Simulation summary

r2SCAN meta-GGA gives a (011)-oriented surface of Ca3SnSi2O9 (P2_1/c) a surface energy per unit area of 1.14 J/m2.
r²SCAN+SOC gives Cu2HgO4 (I41/a) (remark: The undoped crystal's own electrons and holes change the coefficient by 10 μV/K or more up to 10²⁰ per cm³ at 600 K and up to 10²¹ at 900 K, and the second set's often at heavier doping and lower temperature too. Those values, of which some even have their sign reversed, hang on the gap, and on giving electrons and holes the same relaxation time. r2SCAN usually makes a gap too narrow. HSE06 gives these bands a gap of 1.58 eV) a σ/τ at zero doping and T = 300 K of 0.00068 ×10¹⁸ per Ω m s, a σ/τ at zero doping and T = 600 K of 0.14 ×10¹⁸ per Ω m s and a σ/τ at zero doping and T = 900 K of 1.0 ×10¹⁸ per Ω m s.
r2SCAN meta-GGA predicts that La2Zn2Ga (C2/m) has a volume per atom of 24.5 Å3/atom.
r2SCAN meta-GGA predicts that CsKGa2Br8 (R-3) has an E_g (r2SCAN, no SOC) of 4.24 eV.
r2SCAN meta-GGA gives the F–La complex (F_i–La_Ca) in fluorite CaF2 (remark: the host may rearrange around La_Ca–F_i(-2); the host may rearrange around La_Ca(-1)) an E_b for (La_Ca-F_i)^2- formed from La_Ca^1- + F_i^1- (positive means attraction) of -0.12 eV.
r2SCAN meta-GGA predicts that LuYO2(O2) (Cm) has a highest thickness-shear piezoelectric coupling K² of 0.6 %, a largest thin-film piezoelectric coefficient e_31,f of 0.28 C/m2 and a maximum piezoelectric energy-harvesting figure of merit (FOM) of 0.8 GPa.
r2SCAN meta-GGA predicts that Ti3SiC (Pnma) has an elastic constant C11 of 275 GPa, an elastic constant C12 of 127 GPa, an elastic constant C13 of 81.3 GPa, an elastic constant C22 of 275 GPa, an elastic constant C23 of 110 GPa and an elastic constant C33 of 334 GPa.
r2SCAN meta-GGA predicts that MnAu4Zn5 (P4/mmm) has an intraband plasma frequency of 5.90 eV, a root-mean-square Fermi velocity of 9.58 ×10⁵ m/s, a figure of merit ρ_0λ of 14.1 ×10⁻¹⁶ Ω m², a lowest Drude plasma frequency of 3.73 eV, a plasma frequency along the direction where it is highest of 6.72 eV and a ρλ along the most favorable axis of 11.1 ×10⁻¹⁶ Ω m².
TPSS gives Ba2CaSnSe2S2 (P2/m) (remark: doubtful: it includes the strain energy of another functional's geometry) a mixing enthalpy with respect to P2/m Ba2CaSnSe4 and P2/m Ba2CaSnS4 of 15.96 meV atom⁻¹.
r2SCAN meta-GGA gives W2Rh3Zn (P4/mmm) a real part of the relative permittivity at 633 nm of 0.76 and an optical dielectric constant (imaginary part, 633 nm) of 32.
r2SCAN meta-GGA gives HfTiAgAu (P4mm) a Bader volume averaged over Hf sites of 17.4 Å^3, a Bader volume averaged over Ti sites of 13.3 Å^3, a Bader volume averaged over Ag sites of 19.5 Å^3 and a Bader volume averaged over Au sites of 22.4 Å^3.
r²SCAN+rVV10 with HSE06 band edges predicts that ferroelectric orthorhombic HfO2(100) on a SrO(100) substrate has an E_v(HfO2) - E_v(SrO) of -1.09 eV and an E_c(HfO2) - E_c(SrO) of 0.172 eV.
CAM-B3LYP predicts that CaWO4 (I4_1/a) (on the r2SCAN structure) has a computed band gap E_g of 8.92 eV.
r2SCAN meta-GGA predicts that Sr2NiPt3Sb4 (P-4m2) has an unscreened intraband plasma energy of 3.97 eV, a smallest principal Drude plasma energy ħω_p of 2.88 eV, a lowest plasmon frequency of 13.96 eV, a plasmonic quality factor −ε_1/ε_2 at 633 nm of 0.28, a solar-weighted absorptance of an optically thick sample of 43 % and a daylight transmittance of a 10 nm film of 41 %.
r2SCAN meta-GGA predicts that Ca4Pd3Au (Pmm2) has an unscreened intraband plasma energy of 3.73 eV, a smallest principal Drude plasma energy ħω_p of 3.35 eV, a lowest plasmon frequency of 8.90 eV, a plasmonic quality factor −ε_1/ε_2 at 633 nm of 0.41, a solar-weighted absorptance of an optically thick sample of 44 % and a daylight transmittance of a 10 nm film of 37 %.
TM gives TiRh2Ge2 (I4/mmm) a density of electronic states g(E) within roughly 0.2 eV on either side of the Fermi level of 0.569 states/eV per atom.